We ran r²SCAN+U on CsLiMoO4 [P3] and found that its lithium-7 quadrupolar coupling is 0.383 MHz.